HfWO₄ [Cmmm] / MACE-MPA-0 (machine-learned potential) (remark: doubtful: it relaxed to a cell whose proportions differ from the given one's by over 8%) / unit cell volume (Z = 2) 152.1 Å³
O₂ClF [Cc] / r²SCAN+D3(BJ) (remark: doubtful: two programs disagree under rev-vdW-DF2) / volume of the unit cell (Z = 4) 243.9 Å³ / volume per atom 15.24 Å³
Cu2FeCl4 [I-42m] / r²SCAN+rVV10 / volume of the unit cell 294.7 Å³ / number of atoms in the cell 14
BaTiP₂O₈ [P-3m1] / BEEF-vdW / cell volume (12 atoms) 175.6 Å³ / volume per atom 14.64 Å³